PBEsol predicts that HfVO$_4$ (space group Pc) (remark: another spin order may be lower) has a net magnetic moment of 1.00 μB/formula unit. r2SCAN+U gives CeBi2O4S (space group P4/mmm) a net magnetic moment of 0.00 μB/formula unit. r2SCAN predicts that CsScPb (space group P4/nmm) has a net magnetic moment of 0.00 μB/formula unit. r2SCAN+rVV10 predicts that Sr2CoO2Cl2 (space group I4/mmm) (remark: other calculations of this phase find no net moment) has a net magnetic moment of 2.80 μB/formula unit. r2SCAN+U predicts that Ni$_2$F$_5$ (space group Cmmm) has a net magnetic moment of 0.00 μB/formula unit. r2SCAN predicts that TaW$_2$ (space group Fmmm) has a net magnetic moment of 0.00 μB/formula unit. r2SCAN gives HoCuGeCl6 (space group R3) (remark: 4f moments left out) a net magnetic moment of 0.00 μB/formula unit. r2SCANh predicts that Ag$_6$Sn$_9$GeP$_{12}$ (space group I$\bar{4}$) has a net magnetic moment of 0.00 μB/formula unit. r2SCAN+rVV10 predicts that NaTl2ScF6 (space group Fm-3m) has a net magnetic moment of 0.00 μB/formula unit. HSE06 gives Mg$_2$CdTe$_3$ (space group Cc) a net magnetic moment of 0.00 μB/formula unit. r2SCAN+U gives CuMnAsO4 (space group Cmcm) a net magnetic moment of 0.00 μB/formula unit. r2SCAN gives CaBi$_2$Te$_4$ (space group R$\bar{3}$m) a net magnetic moment of 0.00 μB/formula unit. r2SCAN+rVV10 predicts that Y$_3$BiS$_6$ (space group P2$_1$/m) has a net magnetic moment of 0.00 μB/formula unit. r2SCAN predicts that μ-Nb$_6$Fe$_7$ (space group R$\bar{3}$m) has a net magnetic moment of 0.00 μB/formula unit. HSE06 gives UAgGa (space group P6$_3$/mmc) (remark: another spin order may be lower) a net magnetic moment of 3.20 μB/formula unit. PBE predicts that La$_2$HfN$_2$S$_2$ (space group I4/mmm) has a net magnetic moment of 0.00 μB/formula unit.